According to SevenNet-l3i5 (machine-learned potential), LaNiBi2 (No. 129) has a cell volume of 212.3 Å³ and a number of atoms in the cell of 8.
At the HSE06 level, MoMnCu6 (No. 187) (remark: not the ground state) shows a unit-cell volume of 104.4 Å³ and a number of formula units Z of 1.
According to r2SCAN+rVV10, FrK2I3 (No. 164) has a cell volume V of 287.9 Å³ and a number of atoms in the cell of 6.
At the optB86b-vdW level, Sc3Ir2Ag3 (No. 189) shows a cell volume of 145.6 Å³, a number of formula units Z of 1 and a volume per atom of 18.20 Å³.